{"formula": "La6 N5 O1", "sg": "C2/m", "xc": "r²SCAN", "interband ε2 (0.5 eV)": 0.61, "interband ε2 (0.75 eV)": 0.17, "interband ε2 (1 eV)": 0.08, "interband ε2 (1.25 eV)": 0.07, "interband ε2 (1.5 eV)": 0.36, "interband ε2 (2 eV)": 2.5}
{"formula": "Au2 La1 Si4 Y2 Zn2", "sg": "Immm", "xc": "r²SCAN", "interband ε2 (3 eV)": 15, "interband ε2 (5 eV)": 8.6}